Simulation summary

r2SCAN+rVV10 gives cubic Ga₄Sb₃As in P4̄3m, No. 215 a mean phonon frequency of 155 cm-1, a Debye temperature of the mean phonon frequency of 297 K, a widest phonon gap of 9 cm-1, a zero point energy of 28.8 meV/atom and an isochoric specific heat at 298 K of 0.263 J/(g K).